At the Boltzmann equation in r2SCAN level, Zn5In2S8 (I-4m2) shows a share of the lattice thermal conductivity that is tunnelling between modes at 300 K by the Boltzmann equation in r2SCAN of 1.62 %, a ratio of the best direction's lattice thermal conductivity to the worst's at 300 K by the Boltzmann equation in r2SCAN of 1.08, a lattice thermal conductivity in its worst direction at 300 K by the Boltzmann equation in r2SCAN of 9.65 W/(m K), a mean width of the phonons, as a share of their frequency, at 300 K by the Boltzmann equation in r2SCAN of 1.58 % and a mean lattice thermal conductivity at 300 K by the Boltzmann equation in r2SCAN of 9.90 W/(m K).
At the Boltzmann equation in r2SCAN level, KScO2 (R-3m) shows a share of the lattice thermal conductivity that is tunnelling between modes at 300 K by the Boltzmann equation in r2SCAN of 1.95 %, a ratio of the best direction's lattice thermal conductivity to the worst's at 300 K by the Boltzmann equation in r2SCAN of 1.58, a lattice thermal conductivity in its worst direction at 300 K by the Boltzmann equation in r2SCAN of 7.17 W/(m K), a mean width of the phonons, as a share of their frequency, at 300 K by the Boltzmann equation in r2SCAN of 1.94 % and a mean lattice thermal conductivity in r2SCAN at 300 K of 9.93 W/(m K).